DFT results

Crystal & Symmetry & Method & Remark & Result \\
\hline
Ti$_{4}$AlPbC$_{2}$ & P$\bar{6}$m2 & r²SCAN & - & unit cell volume 117.8 Å³; number of atoms in the cell 8; volume per atom 14.73 Å³ \\
Pd3Pt & Pmm2 & r²SCAN & - & volume of the conventional unit cell 60.40 Å³; number of atoms in the cell 4 \\
B2 ScCu & - & PBE & - & conventional cell volume 34.71 Å³; number of atoms in the cell 2 \\
Mo3O5 & P-1 & r2SCAN+U & - & unit cell volume (Z = 4) 381.8 Å³ \\
InSiTe$_{3}$ & P$\bar{3}$1m & r2SCAN+rVV10 & - & conventional cell volume (Z = 2) 312.8 Å³; volume per atom 31.28 Å³ \\
rock-salt CrN & Fm$\bar{3}$m & PBEsol & not the ground state & cell volume V 66.43 Å³; number of atoms in the cell 8 \\
TiAu$_{2}$Al & P4/mmm & r²SCAN & - & cell volume V 65.90 Å³; number of atoms in the cell 4 \\
CaSiAs$_{2}$ & I$\bar{4}$2d & r2SCAN+rVV10 & - & unit cell volume 379.5 Å³; number of formula units Z 4; volume per atom 23.72 Å³ \\
HgSnSTe & P4/mmm & PET-MAD-S 1.6 (machine-learned potential) & - & unit cell volume (Z = 1) 108.1 Å³ \\
Co3Mn7O11 & P21 & r2SCAN+U & - & cell volume V 507.4 Å³; number of atoms in the cell 42 \\
C$_{12}$H$_{12}$N$_{10}$NiO$_{4}$S$_{2}$ & P$\bar{1}$ & r2SCAN+rVV10 & - & unit-cell volume (Z = 1) 444.8 Å³; volume per atom 10.85 Å³ \\
half-Heusler HfPtSn & - & optB88-vdW & - & unit cell volume 258.8 Å³; number of atoms in the cell 12 \\
Ti$_{3}$Sn$_{2}$O$_{8}$ & R32 & r²SCAN & - & unit cell volume (hexagonal axes) 627.1 Å³; number of formula units Z 3 \\
SBr & Aea2 & rVV10 & doubtful: it relaxed to a cell whose proportions differ from the given one's by over 8% & unit-cell volume (Z = 8) 452.9 Å³; volume per atom 28.30 Å³ \\
Hf$_{2}$TaS$_{4}$Se$_{2}$ & C2/m & r2SCAN+D3(BJ) & - & cell volume (18 atoms) 400.9 Å³ \\
Na$_{4}$(AsO$_{4}$)(OH) & Pnma & r²SCAN & - & volume of the unit cell (44 atoms) 540.3 Å³ \\
In8Sn3 & C2/m & r²SCAN & - & conventional cell volume 586.1 Å³; number of atoms in the cell 22; volume per atom 26.64 Å³ \\
Zr$_{3}$GeO$_{8}$ & P$\bar{4}$3m & rigid-ion Morse (force field) & - & volume of the conventional unit cell (12 atoms) 131.4 Å³ \\
Ge2Sn & I-4m2 & PBEsol & - & volume of the conventional unit cell 319.1 Å³; number of atoms in the cell 12 \\
Pb$_{4}$SnSe$_{5}$ & I4/mmm & PBEsol & - & unit cell volume 559.9 Å³; number of atoms in the cell 20 \\
Pb$_{5}$HgS$_{3}$Te$_{3}$ & P3m1 & PBE & - & volume of the conventional unit cell (12 atoms) 466.2 Å³; volume per atom 38.85 Å³ \\
BaLaN & P4/nmm & MACE-MPA-0 (machine-learned potential) & doubtful: it relaxed to a cell whose proportions differ from the given one's by over 8% & unit cell volume 207.5 Å³; number of atoms in the cell 6 \\
Cs2TeCl4I2 & I4/m & SevenNet-0+D3(BJ) (machine-learned potential) & doubtful: it relaxed to a cell whose proportions differ from the given one's by over 8% & unit cell volume (18 atoms) 659.1 Å³; volume per atom 36.62 Å³ \\
Zr4BSe3 & P-3m1 & r²SCAN & - & unit cell volume 151.3 Å³; number of atoms in the cell 8; volume per atom 18.91 Å³ \\
Ca$_{2}$SbI & P3m1 & PET-OMat-S+D3(BJ) (machine-learned potential) & - & unit-cell volume (Z = 1) 150.6 Å³ \\
Ag$_{2}$ZnGeTe$_{4}$ & I$\bar{4}$2m & r2SCAN+rVV10 & - & unit cell volume 481.0 Å³; number of atoms in the cell 16 \\
Ba3HfTi2O9 & P4/mmm & r²SCAN & - & unit cell volume 200.4 Å³; number of atoms in the cell 15 \\
ferroelectric LiNbO$_{3}$ & R3c & PET-MAD-S 1.6 (machine-learned potential) & - & cell volume V (hexagonal axes) 316.0 Å³; number of atoms in the cell 30; volume per atom 10.53 Å³ \\
SrCu$_{2}$Sn & P6$_{3}$/mmc & rev-vdW-DF2 & - & volume of the conventional unit cell 185.6 Å³; number of formula units Z 2; volume per atom 23.19 Å³ \\
BaNi$_{2}$Al$_{9}$ & P6/mmm & r²SCAN & - & unit cell volume 214.0 Å³; number of atoms in the cell 12; volume per atom 17.83 Å³ \\
InGaAsSb & P3m1 & optB88-vdW & - & volume of the unit cell (4 atoms) 118.6 Å³ \\
ScRh3B & Pm-3m & r²SCAN & - & unit cell volume 68.50 Å³; number of atoms in the cell 5 \\